DFT results

ZrVSi2O7 (C2) / r2SCAN+U / elastic stiffness C44 98.1 GPa / elastic stiffness C55 94.8 GPa / elastic stiffness C66 68.4 GPa / elastic stiffness C15 -13.9 GPa / elastic stiffness C25 36.5 GPa / elastic stiffness C35 16.1 GPa
Co$_{8}$GaB$_{15}$O$_{32}$ (No. 1) / r2SCAN+U / volumetric mass density 4.46 g/cm^3 / energy relative to competing phases 75 meV atom⁻¹
Ga$_{27}$As$_{26}$N (No. 1), silicon at the gallium position, Wyckoff position 1a (0.26, 0.52, 0.93) / HSE06 / trap level E$_{t}$ − E$_{v}$ (1+/0) 1.07 eV / donor ionization energy (1+/0) 0.00 eV
Rb$_{2}$FeF$_{4}$ (No. 139) / r2SCAN+U / m$_{e}$* (DOS) 0.51 mₑ / effective DOS N$_{c}$ (T = 300 K) 9e+18 cm⁻³ / energy separation to the next conduction band of the same spin 0.48 eV / density of states effective mass of holes 23 mₑ / valence-band effective DOS at 300 K 2.8e+21 cm⁻³ / VB1–VB2 splitting in the spin channel of the VBM 1.84 eV
VCoGa (P-62m) / r2SCAN+SOC / MAE/V 0.17 MJ/m³ / magnetocrystalline energy 0.029 meV per magnetic atom
inverse perovskite Sc$_{3}$InC, neutral carbon-site vacancy, C-rich regime / r2SCAN / unrelaxed formation energy E$_{f}$ 2.59 eV / change in total magnetic moment 0.0 μ_B
Y$_{2}$NiSb$_{2}$ (No. 122) / r2SCAN+rVV10 / atomic volume 24.5 Å³/atom
a-Te$_{0.63}$Si$_{0.29}$Ga$_{0.08}$ / r2SCAN+rVV10 (remark: a learned potential made the glass) / specific mass 4.47 g/cm^3
CsMnIO6 (P312) / HSE06 / calculated E$_{g}$^dir 4.13 eV / calculated electronic band gap E$_{g}$ with SOC included 4.07 eV
Hf(SeO$_{3}$)$_{2}$ (No. 14), p-type transport / r2SCAN+SOC / maximum PF/τ at 300 K 19 ×10¹⁰ W/(m K² s) / maximum PF/τ at 600 K 33 ×10¹⁰ W/(m K² s) / maximum PF/τ at 900 K 35 ×10¹⁰ W/(m K² s)
Zr$_{2}$PtGe$_{2}$ (No. 127), neutral platinum-site vacancy, 30-atom supercell / r2SCAN (remark: doubtful: the average over energy may be far from the value at the Fermi level itself, and can even change the other way) / average DOS within approximately ±0.4 eV of the Fermi level 0.487 states/eV per atom
Hf$_{5}$Ru$_{4}$Co (No. 123) / r2SCAN / unit-cell edge length a 3.224 Å / c lattice constant 15.94 Å / volumetric mass density 13.59 g/cm^3 / ⟨d$_{NN}$⟩ 2.775 Å / min. internuclear distance 2.741 Å
CaPtN (No. 131), +4.5% (110) biaxial strain / r2SCAN+SOC / average DOS within approximately ±0.2 eV of the Fermi level 0.285 states/eV per atom / E(ε) − E(0) 22.08 meV atom⁻¹ / average in-plane stress (tensile positive) 4.406 GPa
LaSc$_{5}$Zn$_{6}$ (No. 71) / r2SCAN / EFG tensor eigenvalue V$_{zz}$ for La -5.10 ×10²¹ V/m² / EFG asymmetry parameter η at the La site 0.11 / magnitude of the La quadrupole coupling constant 25.4 MHz / max. NQR freq. (La) 5.44 MHz
CaAl2O4 (P21/m), Gd on Ca's site / HSE06 (remark: 4f levels left out) / trap level E$_{t}$ − E$_{v}$ (1+/0) 5.97 eV / donor ionization energy (1+/0) 0.91 eV / acceptor ionization energy (0/1−) 6.40 eV / trap depth E$_{c}$ − E$_{t}$ (0/1−) 0.48 eV
Na$_{3}$VO$_{4}$ (No. 215) / PET-OMat-S (machine-learned potential) / bulk modulus K 48 GPa